Within r²SCAN, AgCa3Ga3Sn2 (P-62m, hexagonal) is found to have an imaginary part of the dielectric constant due to interband transitions at 0.5 eV of 8.0, an imaginary part of the dielectric constant due to interband transitions at 0.75 eV of 19, an imaginary part of the dielectric constant due to interband transitions at 1 eV of 48, an imaginary part of the dielectric constant due to interband transitions at 1.25 eV of 45, an imaginary part of the dielectric constant due to interband transitions at 1.5 eV of 29 and an imaginary part of the dielectric constant due to interband transitions at 2 eV of 30.
Within r²SCAN, BaGaSiSr (Amm2, orthorhombic) is found to have an imaginary part of the dielectric constant due to interband transitions at 0.5 eV of 6.2, an imaginary part of the dielectric constant due to interband transitions at 0.75 eV of 7.8, an imaginary part of the dielectric constant due to interband transitions at 1 eV of 11, an imaginary part of the dielectric constant due to interband transitions at 1.25 eV of 14, an imaginary part of the dielectric constant due to interband transitions at 1.5 eV of 13 and an imaginary part of the dielectric constant due to interband transitions at 2 eV of 14.
GeMn4V3 (Pmmm, orthorhombic) was studied in r²SCAN, where its imaginary part of the dielectric constant due to interband transitions at 3 eV equals 20 and its imaginary part of the dielectric constant due to interband transitions at 5 eV equals 10.
IrO3 (P6_322, hexagonal) was studied in r²SCAN, where its imaginary part of the dielectric constant due to interband transitions at 3 eV equals 8.4 and its imaginary part of the dielectric constant due to interband transitions at 5 eV equals 3.0.
Pd2CuAl3 (P-3m1) was studied in r²SCAN, where its imaginary part of the dielectric constant due to interband transitions at 0.5 eV equals 49, its imaginary part of the dielectric constant due to interband transitions at 0.75 eV equals 35, its imaginary part of the dielectric constant due to interband transitions at 1 eV equals 25, its imaginary part of the dielectric constant due to interband transitions at 1.25 eV equals 8.6, its imaginary part of the dielectric constant due to interband transitions at 1.5 eV equals 5.2 and its imaginary part of the dielectric constant due to interband transitions at 2 eV equals 9.0.
Ag5Se2F2 (C2/m) was studied in r²SCAN, where its imaginary part of the dielectric constant due to interband transitions at 0.5 eV equals 9.7, its imaginary part of the dielectric constant due to interband transitions at 0.75 eV equals 12, its imaginary part of the dielectric constant due to interband transitions at 1 eV equals 12, its imaginary part of the dielectric constant due to interband transitions at 1.25 eV equals 4.0, its imaginary part of the dielectric constant due to interband transitions at 1.5 eV equals 1.3 and its imaginary part of the dielectric constant due to interband transitions at 2 eV equals 1.1.
Within r²SCAN, CoFeNi4S8 (F-43m, cubic) is found to have an imaginary part of the dielectric constant due to interband transitions at 3 eV of 9.7 and an imaginary part of the dielectric constant due to interband transitions at 5 eV of 2.7.
Within r²SCAN, TaZnGa (Amm2) is found to have an imaginary part of the dielectric constant due to interband transitions at 3 eV of 16 and an imaginary part of the dielectric constant due to interband transitions at 5 eV of 14.
Ba2In2Rh (C2/m, monoclinic) was studied in r²SCAN, where its imaginary part of the dielectric constant due to interband transitions at 0.5 eV equals 53, its imaginary part of the dielectric constant due to interband transitions at 0.75 eV equals 41, its imaginary part of the dielectric constant due to interband transitions at 1 eV equals 25, its imaginary part of the dielectric constant due to interband transitions at 1.25 eV equals 21, its imaginary part of the dielectric constant due to interband transitions at 1.5 eV equals 19 and its imaginary part of the dielectric constant due to interband transitions at 2 eV equals 13.
Sn4Sr3 (Cmcm, orthorhombic) was studied in r²SCAN, where its imaginary part of the dielectric constant due to interband transitions at 3 eV equals 13 and its imaginary part of the dielectric constant due to interband transitions at 5 eV equals 4.8.
Al5Zn7 (C2/m, monoclinic) was studied in r²SCAN, where its imaginary part of the dielectric constant due to interband transitions at 3 eV equals 7.8 and its imaginary part of the dielectric constant due to interband transitions at 5 eV equals 1.6.
Within r²SCAN, Au6MgSc (C2/m, monoclinic) is found to have an imaginary part of the dielectric constant due to interband transitions at 3 eV of 12 and an imaginary part of the dielectric constant due to interband transitions at 5 eV of 6.2.
Within r²SCAN, Ga12Lu4Pd (Im-3m, cubic) is found to have an imaginary part of the dielectric constant due to interband transitions at 3 eV of 18 and an imaginary part of the dielectric constant due to interband transitions at 5 eV of 7.8.
La2Al3Ge4 (Cmce) was studied in r²SCAN, where its imaginary part of the dielectric constant due to interband transitions at 0.5 eV equals 37, its imaginary part of the dielectric constant due to interband transitions at 0.75 eV equals 32, its imaginary part of the dielectric constant due to interband transitions at 1 eV equals 41, its imaginary part of the dielectric constant due to interband transitions at 1.25 eV equals 44, its imaginary part of the dielectric constant due to interband transitions at 1.5 eV equals 41 and its imaginary part of the dielectric constant due to interband transitions at 2 eV equals 33.
Y2AuAl (Amm2) was studied in r²SCAN, where its imaginary part of the dielectric constant due to interband transitions at 0.5 eV equals 51, its imaginary part of the dielectric constant due to interband transitions at 0.75 eV equals 40, its imaginary part of the dielectric constant due to interband transitions at 1 eV equals 36, its imaginary part of the dielectric constant due to interband transitions at 1.25 eV equals 32, its imaginary part of the dielectric constant due to interband transitions at 1.5 eV equals 22 and its imaginary part of the dielectric constant due to interband transitions at 2 eV equals 13.
Cu2La8Rh (C2/m, monoclinic) was studied in r²SCAN, where its imaginary part of the dielectric constant due to interband transitions at 0.5 eV equals 83, its imaginary part of the dielectric constant due to interband transitions at 0.75 eV equals 62, its imaginary part of the dielectric constant due to interband transitions at 1 eV equals 50, its imaginary part of the dielectric constant due to interband transitions at 1.25 eV equals 43, its imaginary part of the dielectric constant due to interband transitions at 1.5 eV equals 35 and its imaginary part of the dielectric constant due to interband transitions at 2 eV equals 22.
Co2ScZr6 (Immm, orthorhombic) was studied in r²SCAN, where its imaginary part of the dielectric constant due to interband transitions at 0.5 eV equals 94, its imaginary part of the dielectric constant due to interband transitions at 0.75 eV equals 64, its imaginary part of the dielectric constant due to interband transitions at 1 eV equals 48, its imaginary part of the dielectric constant due to interband transitions at 1.25 eV equals 37, its imaginary part of the dielectric constant due to interband transitions at 1.5 eV equals 31 and its imaginary part of the dielectric constant due to interband transitions at 2 eV equals 22.
Within r²SCAN, Mg5SbY6 (Cmmm, orthorhombic) is found to have an imaginary part of the dielectric constant due to interband transitions at 3 eV of 11 and an imaginary part of the dielectric constant due to interband transitions at 5 eV of 5.5.
AuPd5Sn3 (P6_3/mcm, hexagonal) was studied in r²SCAN, where its imaginary part of the dielectric constant due to interband transitions at 0.5 eV equals 95, its imaginary part of the dielectric constant due to interband transitions at 0.75 eV equals 50, its imaginary part of the dielectric constant due to interband transitions at 1 eV equals 31, its imaginary part of the dielectric constant due to interband transitions at 1.25 eV equals 22, its imaginary part of the dielectric constant due to interband transitions at 1.5 eV equals 20 and its imaginary part of the dielectric constant due to interband transitions at 2 eV equals 13.
Within r²SCAN, Al2Co2Ge (P-3m1, trigonal) is found to have an imaginary part of the dielectric constant due to interband transitions at 3 eV of 10 and an imaginary part of the dielectric constant due to interband transitions at 5 eV of 12.
Within r²SCAN, Rh3Si2Y (P6/mmm, hexagonal) is found to have an imaginary part of the dielectric constant due to interband transitions at 3 eV of 9.3 and an imaginary part of the dielectric constant due to interband transitions at 5 eV of 6.1.
Heusler ErPd2Sn was studied in r²SCAN, where its imaginary part of the dielectric constant due to interband transitions at 3 eV equals 6.0 and its imaginary part of the dielectric constant due to interband transitions at 5 eV equals 10.
Mg5PdY (Cmcm, orthorhombic) was studied in r²SCAN, where its imaginary part of the dielectric constant due to interband transitions at 3 eV equals 6.3 and its imaginary part of the dielectric constant due to interband transitions at 5 eV equals 2.8.
Y2PdAl (P4/mmm) was studied in r²SCAN, where its imaginary part of the dielectric constant due to interband transitions at 3 eV equals 10 and its imaginary part of the dielectric constant due to interband transitions at 5 eV equals 7.9.
Ir3Sc2Si (P6_3/mmc, hexagonal) was studied in r²SCAN, where its imaginary part of the dielectric constant due to interband transitions at 0.5 eV equals 77, its imaginary part of the dielectric constant due to interband transitions at 0.75 eV equals 36, its imaginary part of the dielectric constant due to interband transitions at 1 eV equals 34, its imaginary part of the dielectric constant due to interband transitions at 1.25 eV equals 44, its imaginary part of the dielectric constant due to interband transitions at 1.5 eV equals 25 and its imaginary part of the dielectric constant due to interband transitions at 2 eV equals 23.
Within r²SCAN, AlCo2La6 (Immm, orthorhombic) is found to have an imaginary part of the dielectric constant due to interband transitions at 3 eV of 14 and an imaginary part of the dielectric constant due to interband transitions at 5 eV of 5.3.
Within r²SCAN, MgSi (Pnma, orthorhombic) is found to have an imaginary part of the dielectric constant due to interband transitions at 3 eV of 26 and an imaginary part of the dielectric constant due to interband transitions at 5 eV of 7.6.
Within r²SCAN, Cu5MgSc6 (Cmmm, orthorhombic) is found to have an imaginary part of the dielectric constant due to interband transitions at 0.5 eV of 87, an imaginary part of the dielectric constant due to interband transitions at 0.75 eV of 35, an imaginary part of the dielectric constant due to interband transitions at 1 eV of 17, an imaginary part of the dielectric constant due to interband transitions at 1.25 eV of 12, an imaginary part of the dielectric constant due to interband transitions at 1.5 eV of 9.5 and an imaginary part of the dielectric constant due to interband transitions at 2 eV of 9.0.
Within r²SCAN, Ba3Cu2Ga9 (Immm, orthorhombic) is found to have an imaginary part of the dielectric constant due to interband transitions at 0.5 eV of 60, an imaginary part of the dielectric constant due to interband transitions at 0.75 eV of 41, an imaginary part of the dielectric constant due to interband transitions at 1 eV of 33, an imaginary part of the dielectric constant due to interband transitions at 1.25 eV of 35, an imaginary part of the dielectric constant due to interband transitions at 1.5 eV of 30 and an imaginary part of the dielectric constant due to interband transitions at 2 eV of 29.
Within r²SCAN, Ga2RhY8 (C2/m, monoclinic) is found to have an imaginary part of the dielectric constant due to interband transitions at 3 eV of 11 and an imaginary part of the dielectric constant due to interband transitions at 5 eV of 5.5.
GaSr2Zn (Fm-3m, cubic) was studied in r²SCAN, where its imaginary part of the dielectric constant due to interband transitions at 3 eV equals 3.9 and its imaginary part of the dielectric constant due to interband transitions at 5 eV equals 5.0.
Within r²SCAN, Si2V (Fddd, orthorhombic) is found to have an imaginary part of the dielectric constant due to interband transitions at 3 eV of 14 and an imaginary part of the dielectric constant due to interband transitions at 5 eV of 25.